Simulation summary

According to Boltzmann equation in PET-MAD, on a structure that the potential relaxed and DFT didn't, baddeleyite-type niobium oxynitride [P2_1/c] (temperature: 300) has a direction-averaged lattice thermal conductivity at 300 K from the phonon BTE with a machine-learning interatomic potential of 18.74 W/(m K), a lattice thermal conductivity along the most conductive direction at 300 K from the Boltzmann transport equation with a machine-learned potential of 19.91 W/(m K), a lowest directional lattice thermal conductivity at 300 K from the Boltzmann transport equation with a machine-learning interatomic potential of 17.60 W/(m K), a max/min LTC anisotropy at 300 K (MLIP-BTE) of 1.13, an orientation-averaged phonon thermal conductivity at 300 K excluding phonon-isotope scattering (BTE with MLIP force constants) of 18.75 W/(m K) and an average phonon linewidth-to-frequency ratio at 300 K from the Boltzmann transport equation with a machine-learned interatomic potential of 1.06 %.